First-principles data

Formula  Space group  System  Theory  Result
GeSe<sub>2</sub>  R-3m  on the lattice of PtSe2  rVV10  lowest optical phonon at the zone centre (negative if imaginary) 92.07 cm⁻¹
ZnCr2O4  Fd-3m  -  r²SCAN+U and HSE06  strongest infrared line 488 cm-1; strongest infrared line's intensity 3195 km/mol; total infrared intensity 4425 km/mol; highest polar longitudinal frequency 716 cm-1
BaAgScS<sub>3</sub> (barium silver scandium sulfide)  P2<sub>1</sub>/m  hole carriers  HSE06+SOC  Seebeck coefficient at 600 K (doping 1e+18 per cm³) 599 μV/K; Seebeck coefficient at 600 K (doping 1e+19 per cm³) 402 μV/K; Seebeck coefficient at 600 K (doping 1e+20 per cm³) 212 μV/K; Seebeck coefficient at 600 K (doping 1e+21 per cm³) 52 μV/K
GaGeAs  Pmn2<sub>1</sub>  -  DFT-HSE06  calculated least direct gap 1.14 eV